We ran r²SCAN+U on monoclinic Y2MnCrO6 (#14) and found that its distance to the next valence band of its spin is 0.00 eV.